Simulation summary

Crystal, Symmetry, Case, Theory, Remark, Result
Ga2CaN2, P63/mmc, -, "HSE06 with spin-orbit coupling where it matters, at 300 K", -, HSE06 density-of-states hole mass mdh 0.72 m_e
SnGe3, R3m, at 1.5 GPa, r²SCAN, -, electronic density of states near the Fermi level (within about 0.2 eV) 0.031 states/eV per atom
Al7Cu2LaCa2, R-3m, -, r²SCAN, -, energy width ΔE of the hyperbolic window 0.00 eV; average interband contribution to Im(ε) in the 800–2500 nm range 42
O1-NiO2, -, "v_Ni, μi fixed by the host's decomposition phases", r2SCAN+rVV10 with HSE06 band edges, further charges may be stable, defect formation enthalpy with the Fermi energy at midgap 4.52 eV
ZrV3C4, R-3m, -, PET-MAD-S 1.6 (machine-learned potential), -, stiffness matrix element C44 196.2 GPa; ν (Hill average) 0.212; longitudinal sound velocity vl (polycrystalline) 8.725 km s⁻¹; polycrystalline transverse sound velocity 5.272 km s⁻¹; elastic-constant Debye temperature TD 806.5 K
VSc2K3Se6, C2/m, -, r2SCAN+rVV10, -, net magnetization 0.0 μB/atom
RbCuHfSe2S, Cmcm, -, r²SCAN, -, calculated energy gap 0.8 eV
C12H10Br2Se2, P21, -, r2SCAN+rVV10, -, hole effective mass along the b axis 1.5 m_e; hole mass along the a-axis 1.6 m_e
SiAs4Se8, F-43m, Si_As, r2SCAN+rVV10 with HSE06 band edges, -, "PL FWHM (300 K, hole capture, initial charge -1) 0.27 eV"
glassy Ta0.85Ti0.15Ox, -, -, r2SCAN with HSE06's shift, a learned potential made the glass, calculated Tauc-plot optical bandgap 4.438 eV; refractive index (633 nm) 2.162
Ga2AsSb(001)/InP3 interface, -, -, r²SCAN, -, areal energy density of the interface 0.83 J/m²
Pt4Pd3Mn, I4/mmm, -, r²SCAN, -, elastic tensor component C11 277 GPa; elastic tensor component C12 206 GPa; elastic tensor component C13 170 GPa; elastic tensor component C33 269 GPa; elastic tensor component C44 87.8 GPa; elastic tensor component C66 117 GPa